First-principles data

Crystal & Space group & Method & E$_{f}$ [eV/atom] \\
\hline
hexagonal CaCu$_{6}$La$_{2}$ & P6/mmm, #191 & r²SCAN & -0.15 \\
K2CN4O5 & P21/c & r²SCAN & -0.69 \\
monoclinic Al$_{3}$Au$_{3}$SSe$_{5}$ & Cm, #8 & MACE-MPA-0 (machine-learned potential) & -0.56 \\
tetragonal CaGa$_{3}$Rh & I4mm, #107 & BEEF-vdW & -0.52 \\
orthorhombic Ir$_{5}$Ta & Cmmm, #65 & r2SCAN+rVV10+SOC & -0.45 \\
tetragonal Ba$_{2}$HfO$_{6}$Ta & P4/mmm, #123 & r²SCAN & -3.44 \\
monoclinic AsLa$_{6}$Sb$_{2}$Te$_{3}$ & C2/m, #12 & PET-MAD-S 1.6 (machine-learned potential) & -1.78 \\
orthorhombic Au$_{4}$GaIn$_{2}$Sr$_{2}$Zn & C222, #21 & MACE-MPA-0 (machine-learned potential) & -0.54 \\
hexagonal GaYZn & P6$_{3}$/mmc, #194 & r²SCAN & -0.65 \\
monoclinic Cs$_{3}$La$_{2}$NpTe$_{6}$ & C2/m, #12 & r2SCAN+rVV10 & -1.65 \\
orthorhombic RbScTe$_{3}$Zn & Cmcm, #63 & r2SCAN+rVV10 & -1.17 \\
trigonal CsF$_{3}$K$_{2}$ & P$\bar{3}$m1, #164 & r²SCAN & -2.88 \\
monoclinic Au$_{3}$Pd$_{6}$V & P2$_{1}$/m, #11 & r²SCAN & -0.17 \\
Zn2GeSiAs4 & I-42m & r²SCAN & -0.22 \\
orthorhombic AgCaF$_{5}$Sr & Pnma, #62 & r²SCAN & -3.41 \\
orthorhombic Ag$_{2}$BaS$_{4}$Sn & I222, #23 & GGA-PBEsol & -0.79 \\